1. YBiO4 (space group P2/c, monoclinic): r2SCAN meta-GGA net magnetic moment μ 0.00 μB per atom
2. Ti3Al2 (space group R-3m): WC net magnetic moment μ 0.17 μB per atom
3. W2Cr3Fe (space group Amm2, orthorhombic), at the lattice parameters of W2Cr3Mo: MS1 net magnetic moment μ 0.39 μB per atom
4. NaMoTl2F6 (space group Fm-3m): HISS net magnetic moment μ 0.30 μB per atom
5. NaTl2Cu2F6 (space group C2/m): r2SCAN meta-GGA net magnetic moment μ 0.09 μB per atom
6. Y2Bi2O7 (space group P21, monoclinic): r2SCAN meta-GGA net magnetic moment μ 0.00 μB per atom
7. KBiS (space group R-3m, rhombohedral): optB86b-vdW net magnetic moment μ 0.00 μB per atom
8. ordered Fe2Ga0.5Al2.5 (space group P4/mmm, tetragonal): DFT-LDA net magnetic moment μ 0.00 μB per atom